| Crystal | Space group | Case | Functional | Remark | Result |
|---|---|---|---|---|---|
| Mg2Ta2VO8 | C2/c | - | r2SCAN+U | - | energy above hull 12 meV/atom; density 6.70 g/cm³; formation energy with spin-orbit coupling -3.039 eV/atom |
| Cu2In2Te3S | C2 | - | HSE06 + spin-orbit coupling | - | undoped Seebeck coefficient (best conducting, 600 K) -412 μV/K; undoped Seebeck coefficient (best conducting, 900 K) -289 μV/K; undoped Seebeck coefficient (second, 600 K) -486 μV/K; undoped Seebeck coefficient (second, 900 K) -322 μV/K; undoped Seebeck coefficient (third, 600 K) -504 μV/K; undoped Seebeck coefficient (third, 900 K) -320 μV/K |
| CaPdGe | No. 62 | - | r2SCAN | - | quadrupole coupling size (Pd) 110 MHz; highest NQR line (Pd) 32.4 MHz; field gradient Vzz (Ge) 8.11 ×10²¹ V/m²; field gradient's asymmetry (Ge) 0.03; quadrupole coupling size (Ge) 38.5 MHz; highest NQR line (Ge) 6.41 MHz |
| Nb5Se8 | No. 12 | - | LDA | - | formation energy -0.94 eV per atom |
| SrYMg2Au4 | No. 166 | - | r2SCAN | - | unscreened plasma energy of free electrons 5.10 eV; least unscreened plasma energy over polarisations 3.44 eV; lowest plasmon 9.19 eV; plasmonic quality −ε1/ε2 at 633 nm 0.74; sunlight absorbed by an opaque piece 31 %; daylight through a 10 nm film 39 % |
| La3O3Se | No. 148 | - | r2SCAN | - | bulk modulus 84 GPa |
| Bi4V2O11 | No. 2 | Ni replacing vanadium (Ni_V), at the chemical potential limit most favorable to the defect | r2SCAN with HSE06 band edges | - | formation energy with Fermi level in mid gap 1.61 eV |
| CaCu5Si2 | No. 71 | - | r2SCAN | metallic, and in good metals electrons carry most of the heat | bulk over shear modulus 2.28; longitudinal sound speed 5.27 km/s; transverse sound speed 2.78 km/s; mean sound speed 3.10 km/s; Debye temperature 377 K; minimum lattice thermal conductivity 1.0 W/(m K) |